TlSmP2Se6 (P21) / r2SCAN / refractive index nb (E ∥ b): 2.711 / index of refraction (polarization at polar angle 59° from z, azimuth 180° from x): 2.723 / index of refraction (polarization at polar angle 31° from z, azimuth 0° from x): 2.762
Sr2ZnP2 (Cmc21) / r2SCAN / refractive index for polarisation parallel to the a-axis: 2.900 / refractive index nb (E ∥ b): 2.823 / nc: 2.898